{"compound": "BiIrO4", "space_group": "C2/c", "method": "HSE06 hybrid DFT", "maximum hole effective mass over all directions [m₀]": 2.3, "DOS effective mass m*_DOS (holes) [m₀]": 1.6, "valence-band effective DOS at room temperature [per cm³]": 5.1e+19}